DFT results

We ran r2SCANh on SrCu₂O₄ [I4₁/a, no. 88] and found that its magnetic moment is 0.00 μB per formula unit.
When CoTeMoO₆ [P2₁2₁2, no. 18] is calculated with rVV10 (remark: not the ground state), the net moment is 3.00 μB per formula unit.
When BaSn₃S₄ [Pm, no. 6] is calculated with r2SCAN+rVV10, the magnetic moment is 0.00 μB per formula unit.
We ran r2SCAN+rVV10 on ZnCN₂ [I4̄2d, no. 122] and found that its net moment is 0.00 μB per formula unit.
We ran r²SCAN on Sc2ZnGa3Al9Si [Pmmm] and found that its total spin moment is 0.00 μB per formula unit.
We ran r2SCAN+D4 on 1T''-VTe₂ (remark: the magnetic order is undecided) and found that its magnetic moment per formula unit is 1.49 μB.
When VAsF [Cmmm, no. 65] is calculated with r²SCAN, the magnetic moment is 0.19 μB/formula unit.
When Ba₂₄NbMo₇O₄₈ [P1, no. 1] is calculated with r²SCAN (remark: the magnetic order is undecided), the total magnetic moment per formula unit is 1.00 μB.
When Dy₂ZrN₃ [P3̄m1, no. 164] is calculated with r²SCAN (remark: 4f moments left out), the magnetic moment per formula unit is 0.00 μB.
When KNi₂As₂ [I4/mmm, no. 139] is calculated with GGA-PBE, the magnetic moment per formula unit is 0.00 μB.
When AgCuZnGeS₄ [I4̄, no. 82] is calculated with HSE, the net moment per formula unit is 0.00 μB.
We ran r²SCAN on Ba3Ag(PF6)8 [F222] (remark: the magnetic order is undecided) and found that its total magnetic moment is 1.00 μB/formula unit.
When Sc₂PbH₂ [P6₃/mmc, no. 194] is calculated with r²SCAN, the magnetic moment per formula unit is 0.00 μB.
We ran r2SCAN+rVV10 on NaCd₂InTe₄ [I4̄2m, no. 121] and found that its total spin moment is 0.00 μB per formula unit.
We ran r2SCAN+rVV10 on Ti₂Ni₃As₄ [Pm, no. 6] and found that its net magnetic moment per formula unit is 0.00 μB.
We ran r2SCAN+U on Li₅Mn₃O₈ [F222, no. 22] and found that its net magnetic moment is 10.00 μB per formula unit.